Formula, Space group, Method, Remark, Result
zinc-blende beryllium selenide, "F-43m, No. 216", r2SCAN+rVV10, -, volume of the conventional unit cell (Z = 4) 137.0 Å³
LiTlHgSe2, "I-4m2, No. 119", r2SCAN+rVV10, -, volume of the conventional unit cell 248.6 Å³; number of atoms in the cell 10
MgZn5Se6, "P3m1, No. 156", PBEsol, -, volume of the conventional unit cell (12 atoms) 275.6 Å³
ScTeCl, "C2/m, No. 12", r2SCAN+rVV10, -, volume of the conventional unit cell 1048 Å³; number of formula units Z 12; volume per atom 29.11 Å³
ordered InSb0.125As0.875, "F-43m, No. 216", r2SCAN+rVV10, -, volume of the conventional unit cell 1851 Å³; number of atoms in the cell 64
BaTiO3 (barium metatitanate), "P21/m, No. 11", PBEsol, -, volume of the conventional unit cell 188.1 Å³; number of formula units Z 2
Li5NiNb6O18, P1, r²SCAN, -, volume of the conventional unit cell 637.2 Å³; number of atoms in the cell 60; volume per atom 10.62 Å³
Ga2ZrO5, "Cmcm, No. 63", r²SCAN, -, volume of the conventional unit cell (Z = 4) 386.6 Å³
La3AgO6, "P2/m, No. 10", rMS-RPBEl, -, volume of the conventional unit cell (10 atoms) 157.8 Å³
Ba2PTaO6, "P4/mmm, No. 123", SevenNet-0 (machine-learned potential), doubtful: it relaxed to a cell whose proportions differ from the given one's by over 8%, volume of the conventional unit cell 146.8 Å³; number of atoms in the cell 10
Zr2Co, "I4/mcm, No. 140", r²SCAN, -, volume of the conventional unit cell (Z = 4) 223.4 Å³
SrCd2Si2, "P-3m1, No. 164", PET-OMAD-S (machine-learned potential), -, volume of the conventional unit cell 121.5 Å³; number of formula units Z 1
NaScSe2, "R-3m, No. 166", r2SCAN+rVV10, -, volume of the conventional unit cell (hexagonal axes) 270.7 Å³; number of formula units Z 3
AuPbBi, "Fddd, No. 70", MACE-MPA-0 (machine-learned potential), -, volume of the conventional unit cell (Z = 16) 1292 Å³; volume per atom 26.92 Å³
Nb3Ga2, "P4/mbm, No. 127", MACE-MPA-0 (machine-learned potential), -, volume of the conventional unit cell (Z = 2) 169.1 Å³; volume per atom 16.91 Å³
layered lithium cobalt dioxide, -, r2SCANh, -, volume of the conventional unit cell (hexagonal axes) 94.44 Å³; number of formula units Z 3
LiIn3Sb2Te2, "P-4m2, No. 115", PET-MAD-S 1.6 (machine-learned potential), -, volume of the conventional unit cell (Z = 1) 272.3 Å³
Sr2SnO4, Fddd, rigid-ion Morse (force field), -, volume of the conventional unit cell 1028 Å³; number of formula units Z 8; volume per atom 18.35 Å³
PbZn4S3Se2, "R3m, No. 160", HSE06, -, "volume of the conventional unit cell (hexagonal axes, 30 atoms) 712.9 Å³"
defect chalcopyrite mercury selenogallate, -, HSE06+D3, -, volume of the conventional unit cell (14 atoms) 345.8 Å³; volume per atom 24.70 Å³
YInS3, "Cm, No. 8", rVV10, -, volume of the conventional unit cell (10 atoms) 258.9 Å³
InB5As6, "Pm, No. 6", PET-OMat-S (machine-learned potential), -, volume of the conventional unit cell 193.9 Å³; number of formula units Z 1
In (indium metal), "R-3m, No. 166", r²SCAN, -, volume of the conventional unit cell (hexagonal axes) 1178 Å³; number of atoms in the cell 36
Li6Zr2O7, "C2/c, No. 15", r²SCAN, -, volume of the conventional unit cell 625.2 Å³; number of formula units Z 4; volume per atom 10.42 Å³
LaIr2Ga2, I4/mmm, MACE-MPA-0 (machine-learned potential), -, volume of the conventional unit cell (10 atoms) 192.3 Å³
Ba2YGaTe5, "Ima2, No. 46", r²SCAN, -, volume of the conventional unit cell (Z = 4) 1417 Å³
Cd4SeTe3, R3m, SevenNet-0 (machine-learned potential), -, volume of the conventional unit cell (hexagonal axes) 835.0 Å³; number of atoms in the cell 24
Pb4SO3, "P-43m, No. 215", revTPSS, -, volume of the conventional unit cell (8 atoms) 195.8 Å³; volume per atom 24.48 Å³
Ga7As2Sb5, "R3m, No. 160", PET-MAD-S 1.6 (machine-learned potential), -, "volume of the conventional unit cell (hexagonal axes, 42 atoms) 1140 Å³"
ZrNbO4, "P-4m2, No. 115", RPBE, -, volume of the conventional unit cell (6 atoms) 68.81 Å³
LaYSn2Sb2O12, "P31m, No. 157", r²SCAN, -, volume of the conventional unit cell 249.7 Å³; number of formula units Z 1
K2PdCl4 (potassium chloropalladite), "P4/mmm, No. 123", HSE06+D3, -, volume of the conventional unit cell 193.6 Å³; number of formula units Z 1; volume per atom 27.66 Å³